Calculated properties

Q: What does r2SCAN meta-GGA give for cesium rubidium silver fluoride (Cs2RbAgF6) (Fm-3m, cubic)?
A: The maximum spin moment within an atomic sphere is 0.96 μ_B.

Q: What does r2SCAN+rVV10 give for barium bismuth aluminum telluride (Ba2BiAlTe5) (Cmc2_1, orthorhombic)?
A: The stiffness coefficient c11 is 68.0 GPa, the stiffness coefficient c12 is 20.4 GPa, the stiffness coefficient c13 is 28.1 GPa, the stiffness coefficient c22 is 41.2 GPa, the stiffness coefficient c23 is 27.1 GPa and the stiffness coefficient c33 is 41.7 GPa.

Q: What does DD-RSH-CAM give for Nb-site W in trilithium niobate (I-43m, cubic)?
A: The zero-phonon line for hole capture in charge state 0 is 5.08 eV, the Franck–Condon relaxation energy on hole trapping by the 0 charge state is 1.32 eV, the average phonon energy ⟨ħω⟩ for hole trapping at a defect of charge 0 is 87 meV, the S (Huang–Rhys, lower bound) for h⁺ capture at q = 0 is 15.3, the classical barrier height E_b for nonradiative h⁺ capture at q = 0 is 2.66 eV and the E_em (radiative h⁺ capture, initial charge 0) is 3.76 eV.

Q: What does r2SCAN meta-GGA give for Cu6ZnGe (P-6m2)?
A: The ε″ (interband, 3 eV) is 8.2 and the ε″ (interband, 5 eV) is 7.6.

Q: What does r2SCAN meta-GGA give for barium zirconium tungsten nitride (BaZrWN4) (P-1, triclinic)?
A: The V/N is 16.5 Å³/atom.

Q: What does r2SCAN meta-GGA give for PtAuIn intermetallic (Pmc2_1, orthorhombic)?
A: The V/N is 20.9 Å³/atom.

Task: estimate the r2SCAN meta-GGA result for Zr3IrCoNiAl3 (P-6, hexagonal) (+3.6% biaxial strain in the (0001) plane) (remark: doubtful).
Answer: strain energy per atom 15.69 meV/atom

Q: What does r2SCAN meta-GGA give for TlOs(PO4)2 (P-3, trigonal)?
A: The electron band mass is 4.00 m_e.

Task: estimate the r2SCAN meta-GGA result for tantalum tungsten arsenide (Ta3WAs4) (P-1, triclinic).
Answer: volumetric mass density 12.20 g/cc, average distance from each atom to its closest neighbor 2.558 Å, a 7.021 Å, unit-cell edge length b 7.123 Å and unit-cell parameter c 7.305 Å

Q: What does PBEsol+DMFT at 600 K with J = 0 eV give for Ti4GeN3 (P6_3/mmc, hexagonal) (j: 0.0, double counting: following, bands: pbesol, kelvin: 600)?
A: The proportion of states on the magnetic ions at the poorer edge of the DMFT band gap, defined as 0 if the gap is absent or set by a broad band is 0.00 %.

Q: What does r2SCAN meta-GGA give for La3Mg3PtIn2 intermetallic (P-62m, hexagonal)?
A: The average La Bader charge is 1.28 e, the average Mg Bader charge is 1.27 e, the average Pt Bader charge is -3.30 e and the average In Bader charge is -2.17 e.

Q: What does r2SCAN meta-GGA give for Fe5Ni4Cu (P-1)?
A: The formation enthalpy is -0.02 eV/atom.

Q: What does r2SCAN with HSE06 band edges give for Si on Ga's site in beta-Ga2O3 (C2/m) (site 4i at 0.09 0 0.29)?
A: The donor ionization energy (+/0) is 0.03 eV.
In the lab, Ga2O3 (β, C2/m) shows a defect level below the conduction band of 28.5 meV (single crystal, for Si, donor, donor density 1.43e17 cm-3, CZ bulk, temperature-dependent Hall effect).

Task: estimate the r2SCAN+rVV10 with HSE06 band edges result for Cl-site O in sodium dysprosium chloride (Na3DyCl6) (P2_1/c, monoclinic) (site 4e at 0.25 0.69 0.42, in the growth that favours it most).
Answer: formation energy E_f of the defect with charge +2 for a Fermi level at the top of the valence band 1.11 eV, formation energy E_f of the defect with charge +1 for a Fermi level at the top of the valence band 1.62 eV, formation energy E_f of the defect with charge 0 for a Fermi level at the top of the valence band 3.12 eV and formation energy E_f of the defect with charge -1 for a Fermi level at the top of the valence band 5.02 eV

Q: What does r2SCAN meta-GGA give for europium rhodium fluoride (EuRhF6) (P-1, triclinic)?
A: The magnetic moment is 0.75 μ_B/atom.

Task: estimate the r2SCAN+U result for Sr3Fe3TaSi2O14 (P321).
Answer: rms displacement of Sr along c at 298 K 0.090 Å, Sr RMS displacement ⊥ c at 298 K 0.098 Å, rms displacement of Fe along c at 298 K 0.081 Å, Fe RMS displacement ⊥ c at 298 K 0.088 Å, rms displacement of Ta along c at 298 K 0.068 Å and Ta RMS displacement ⊥ c at 298 K 0.087 Å

Q: What does r2SCAN meta-GGA give for ZnGa5Sn intermetallic (P4/mmm, tetragonal)?
A: The number of electrons in occupied 3d states per Zn atom is 9.9, the DOS-weighted average of E − E_F over occupied Zn 3d states is -7.83 eV, the number of electrons in occupied 4s states per Ga atom is 1.3, the DOS-weighted average of E − E_F over occupied Ga 4s states is -5.64 eV, the number of electrons in occupied 4p states per Ga atom is 2.0 and the DOS-weighted average of E − E_F over occupied Ga 4p states is -4.30 eV.

Q: What does r2SCAN+U+rVV10 give for thallium mercury manganese chloride (Tl2HgMnCl6) (C2/m, monoclinic)?
A: The magnetic moment is 0.00 μ_B/atom.

Q: What does r2SCAN meta-GGA give for a (0 1 0) slab of calcium silver fluoride (CaAgF3) (Pnma, orthorhombic) (outermost layer half a layer of AgF, subsurface F, from the bulk band edges)?
A: The surface ionization energy is 6.75 eV.

Q: What does GLLB-SC give for C8H18N2O4 (C2/m, monoclinic) (at 6 GPa)?
A: The theoretical electronic band gap is 7.27 eV.

Q: What does HSE06 hybrid DFT give for carborundum (P6_3, hexagonal)?
A: The magnetic moment is 0.00 μ_B/atom.

Q: What does r2SCAN meta-GGA give for AmHP4O12 (P-1, triclinic)?
A: The number of electrons in occupied 3p states per P atom is 1.0, the occupied P 3p band centre relative to the VBM is -7.44 eV, the number of electrons in occupied 2p states per O atom is 4.8 and the occupied O 2p band centre relative to the VBM is -4.95 eV.

Q: What does r2SCAN with HSE06 band edges give for Au2Ga on top of InAlP2(001) (remark: this method failed its lab check)?
A: The electron barrier height is 1.29 eV and the hole barrier height is 0.94 eV.

Q: What does r2SCAN+rVV10 give for potassium lead thorium sulfide (K2PbThS4) (P2/m, monoclinic)?
A: The number of electrons in occupied 5f states per Th atom is 0.6, the occupied Th 5f band centre relative to the VBM is -1.54 eV, the number of electrons in occupied 3p states per S atom is 4.8 and the occupied S 3p band centre relative to the VBM is -1.93 eV.